First-principles data

Within DFT-HSE06, Mg3BN3 (space group No. 123) is found to have a theoretical smallest direct gap of 1.593 eV.